- anorthite (CAS2) in P-1, Al antisite on the Si site (Al_Si), site 2i at 0.4 0.76 0.45: HSE06 hybrid DFT E(0/-1) - E_VBM 1.15 eV, E_CBM - E(0/-1) 5.57 eV
- CN₄Si₂ in Aea2, interstitial Ti (Tiᵢ): HSE06 hybrid DFT E(0/-1) - E_VBM 3.87 eV, E_CBM - E(0/-1) 1.93 eV, E(-1/-2) - E_VBM 4.40 eV, E_CBM - E(-1/-2) 1.40 eV